Computed values

compound, method, remark, total energy with respect to the Pca21 structure [meV atom⁻¹]
anatase-type zirconium oxide, r2SCAN, doubtful: it includes the strain energy of another functional's geometry, 27.45